First-principles data

MgEr on α-Ga2O3 (11-20) by DFT-r2SCAN → interface energy -7.16 J/m²
Y3Ge5 on ZnO(000-1) by DFT-r2SCAN → interface energy -3.83 J/m²
SrVO3 on zinc oxide (10-10) by DFT-r2SCAN → interface energy 0.90 J/m²
Y5Si3 on InAlAs2 (001) by DFT-r2SCAN → interface energy -0.90 J/m²
Ta3B4 on boron arsenide (110) by DFT-r2SCAN → interface energy 1.93 J/m²
Ta3Au on H-terminated diamond (110) by DFT-r2SCAN → interface energy 1.33 J/m²
Pt2Ga3 on gallium nitride (0001) by DFT-r2SCAN → interface energy 1.44 J/m²
hafnium on InGaAs2 (110) by DFT-r2SCAN → interface energy -0.85 J/m²
gold on InAlAs2 (110) by DFT-r2SCAN → interface energy 0.49 J/m²
iridium oxide on gallium arsenide (001) by DFT-r2SCAN → interface energy -1.28 J/m²
Zr5Ge3 on 6H-SiC (0001) by DFT-r2SCAN → interface energy 1.76 J/m²
CuZn on silicon (110) by DFT-r2SCAN → interface energy 1.10 J/m²
Au on CdSe(10-10) by DFT-r2SCAN → interface energy 0.525 J/m²
SrSi on Ge(111) by DFT-r2SCAN → interface energy -0.06 J/m²
TaB on GaAs(001) by DFT-r2SCAN → interface energy 2.01 J/m²
Lu3Si5 on 3C-SiC(001) by DFT-r2SCAN → interface energy 2.22 J/m²